## monoclinic Hf2TiMoO8 in P2
DFT (PBEsol) results
remark: another spin order may be lower
net magnetic moment: 1.99 μB/formula unit

## tetragonal LaAu3Sb2 in P4/nmm
r2SCAN meta-GGA results
net moment: 0.00 μB/formula unit

## rhombohedral CsLaBr4 in R-3m
HSEsol results
net magnetic moment: 0.00 μB/formula unit

## hexagonal KAu2Zn3 in P6/mmm
r2SCAN meta-GGA results
magnetic moment per formula unit: 0.00 μB

## tetragonal TiTaC2 in P4/mmm
r2SCAN meta-GGA results
magnetic moment: 0.00 μB/formula unit

## tetragonal Fe2CoMn2Ni in P4mm
DFT (PBEsol) results
remark: doubtful; another spin order may be lower
magnetic moment: 1.92 μB per formula unit

## Cd2Mn2Ta2O9 in P-3c1
PBE+U results
magnetic moment: 0.00 μB per formula unit

## tetragonal strontium digermanide in I41/amd
r2SCAN meta-GGA results
total magnetic moment: 0.00 μB/formula unit

## Mg2FeRuO6 in R3
r2SCAN+U results
net moment: 2.0 μB/formula unit

## hexagonal Zr3P2Te in P63/mmc
r2SCAN meta-GGA results
magnetic moment: 0.00 μB per formula unit

## orthorhombic RbNaMnO2 in Cccm
r2SCAN meta-GGA results
magnetic moment: 0.00 μB per formula unit

## trigonal Mo3N4 in P321
r2SCAN meta-GGA results
remark: the magnetic order is undecided
net magnetic moment: 0.39 μB/formula unit

## LaOsIrSi2 in P4/nmm
r2SCAN meta-GGA results
net magnetic moment: 0.00 μB per formula unit

## tetragonal CuAuSe in I41/a
r2SCAN+rVV10 results
magnetic moment per formula unit: 0.00 μB

## tetragonal ScMnFeB2 in I-4m2
r2SCAN meta-GGA results
magnetic moment per formula unit: 0.00 μB

## triclinic K23Bi8CuCl48 in P1
HSEsol results
net magnetic moment: 0.00 μB/formula unit

## tetragonal HfCoInAl4 in P4/mmm
r2SCAN meta-GGA results
magnetic moment: 0.00 μB per formula unit

## tetragonal NaSr2Ni2N3 in I4/mmm
r2SCAN meta-GGA results
magnetic moment per formula unit: 0.00 μB

## rhombohedral LiPb2SbTe4 in R-3m
r2SCAN+rVV10 results
total spin moment: 0.00 μB per formula unit

## tetragonal NbFeNiGa in I-4m2
HSE06 hybrid DFT results
remark: other calculations of this phase find no net moment
total magnetic moment: 2.14 μB/formula unit

## monoclinic bismuth orthoborate in P21
r2SCAN+rVV10 results
total spin moment per formula unit: 0.00 μB

## cubic Rb2Sn2O3 in I213
r2SCAN meta-GGA results
magnetic moment per formula unit: 0.00 μB

## tetragonal CaPdCoAs2 in P-4m2
r2SCAN meta-GGA results
total spin moment: 0.00 μB per formula unit

## Cs2LiGaF6 in P4/nmm
r2SCAN meta-GGA results
magnetic moment: 0.00 μB per formula unit

## tetragonal V4ReAs4 in I4/m
r2SCAN meta-GGA results
total spin moment per formula unit: 0.00 μB

## monoclinic CsCuMnF6 in C2/c
r2SCAN meta-GGA results
total magnetic moment: 0.00 μB/formula unit

## monoclinic SrCuMnSe3 in P21/m
HISS results
net magnetisation: 4.00 μB per formula unit

## rhombohedral Bi2SiTe4 in R-3m
r2SCAN+rVV10 results
M_tot per f.u.: 0.00 μB

## MgMnSe2 in P-4m2
DFT-LDA results
remark: other calculations of this phase find no net moment
total spin moment: 5.0 μB/formula unit

## monoclinic ZrSb3 in P21/m
r2SCAN+D4 results
total magnetic moment per formula unit: 0.00 μB

## BeAlB2 in P6mm
r2SCAN meta-GGA results
net moment: 0.00 μB/formula unit

## orthorhombic Np3Ir2Ga9 in Imm2
r2SCAN meta-GGA results
total spin moment per formula unit: 0.00 μB